Simulation summary

Compound	Space group	Theory	Result
zinc blende InP	-	rVV10	unit cell volume 212.2 Å³; number of formula units Z 4
Cd5SSe2Te2	R3m	Stillinger-Weber (force field)	volume of the conventional unit cell (hexagonal axes) 883.9 Å³; number of atoms in the cell 30
α-Si3N4	P31c	PET-OMat-S (machine-learned potential)	conventional cell volume (28 atoms) 298.7 Å³
YHBr2	P6_3/mmc	r2SCAN+D3(BJ)	volume of the unit cell 177.1 Å³; number of atoms in the cell 8
Ga5P2As3	Imm2	PET-OMAD-S (machine-learned potential)	unit cell volume 432.2 Å³; number of atoms in the cell 20; volume per atom 21.61 Å³
CoZnB	C2/m	r2SCAN	cell volume (Z = 32) 948.5 Å³
PtSnSb	P2_1/c	r2SCAN	volume of the conventional unit cell 282.5 Å³; number of formula units Z 4
Y3Mg3CuSn2	P-62m	r2SCAN	cell volume V 214.2 Å³; number of atoms in the cell 9
MoAs	I4_1md	PET-OMAD-S (machine-learned potential)	unit-cell volume (Z = 4) 127.0 Å³
Cd4HgSeTe4	I-4	MACE-MPA-0 (machine-learned potential)	unit cell volume 706.6 Å³; number of formula units Z 2; volume per atom 35.33 Å³
GaAl3N4	P-43m	PET-OMat-S (machine-learned potential)	unit cell volume 87.39 Å³; number of formula units Z 1; volume per atom 10.92 Å³
Dy2AlGe2	P4/mbm	PBE	cell volume V 212.5 Å³; number of atoms in the cell 10
LaTe	P63mc	PET-MAD-S 1.6 (machine-learned potential)	volume of the conventional unit cell (4 atoms) 183.3 Å³; volume per atom 45.83 Å³
Zr3Ga2Ge3Te	Pmmn	r2SCAN	cell volume (Z = 2) 350.6 Å³; volume per atom 19.48 Å³
wurtzite CdSe	P6_3mc	rSCAN	cell volume 115.0 Å³; number of formula units Z 2
Sc4Y3N7	Cm	PET-OMat-S (machine-learned potential)	cell volume 362.6 Å³; number of atoms in the cell 28
hexagonal diamond Si	P63/mmc	modified Tersoff (force field)	unit-cell volume 80.21 Å³; number of atoms in the cell 4
Ba24HgHf5O34(O2)	P1	r2SCAN0	unit-cell volume 1210 Å³; number of atoms in the cell 66
Cu2ZrS3	C2/m	HSE06	volume of the unit cell (24 atoms) 461.2 Å³
InS	P63mc	PET-OMat-S+D3(BJ) (machine-learned potential)	cell volume V (Z = 8) 419.9 Å³
SnSi3	Imm2	PBEsol	unit cell volume 370.5 Å³; number of formula units Z 4; volume per atom 23.15 Å³
Na2TiN2	P-3m1	PET-MAD-S 1.6 (machine-learned potential)	unit cell volume 79.66 Å³; number of formula units Z 1
RhCo	Pm-3m	PET-OMat-S (machine-learned potential)	unit cell volume (Z = 1) 26.10 Å³; volume per atom 13.05 Å³
Rb2NiP2	Imma	r2SCAN	cell volume V (20 atoms) 854.6 Å³
Ge6SiC5	Cm	r2SCAN	unit cell volume 320.1 Å³; number of formula units Z 2
ScMnRhPt	F-43m	HSE06	volume of the conventional unit cell (16 atoms) 254.7 Å³
Ag4WTe4	P-1	r2SCAN+rVV10	unit cell volume (72 atoms) 1735 Å³
LuSbO4	I4_1/a	r2SCAN	cell volume 290.2 Å³; number of formula units Z 4
TiZn6	R-3m	PBEsol	unit cell volume (hexagonal axes, 21 atoms) 312.3 Å³
CdZnGeO4	Pmma	PBE	cell volume V 170.4 Å³; number of atoms in the cell 14
LiHf2O3(BO3)	P2_1/c	r2SCAN	cell volume (Z = 4) 421.2 Å³
Ta2Ni3S8	Pbam	r2SCAN	unit cell volume (Z = 2) 491.7 Å³